We ran DFT (r2SCAN) on Nb2S5 (space group C2) (remark: doubtful: it relaxed to a cell whose proportions differ from the given one's by over 8%) and found that its volume of the conventional unit cell (14 atoms) is 349.5 Å³.

We ran r²SCAN+U on BaMn(TeO3)2 (space group R-3) and found that its volume of the conventional unit cell (hexagonal axes, 30 atoms) is 509.4 Å³.

We ran hybrid DFT (HSE06) on ZrNbGe2Sb2 (space group P4mm) and found that its volume of the conventional unit cell is 118.7 Å³, its number of atoms in the cell is 6 and its volume per atom is 19.79 Å³.

We ran DFT-PBEsol on Sr2CaIn2Sb4 (space group C2/m) and found that its volume of the conventional unit cell is 557.3 Å³ and its number of formula units Z is 2.

When RhSb3 (space group Im-3) is calculated with PBE+D3, the volume of the conventional unit cell is 795.5 Å³, the number of formula units Z is 8 and the volume per atom is 24.86 Å³.

We ran DFT (r2SCAN) on Ca5YAg3 (space group Amm2) and found that its volume of the conventional unit cell is 537.6 Å³, its number of atoms in the cell is 18 and its volume per atom is 29.86 Å³.

We ran DFT-PBE on PtNiGe2 (space group Pmc21) and found that its volume of the conventional unit cell (8 atoms) is 122.4 Å³.

When In3PSb2 (space group P3m1) is calculated with DFT-PBEsol, the volume of the conventional unit cell is 376.8 Å³ and the number of atoms in the cell is 12.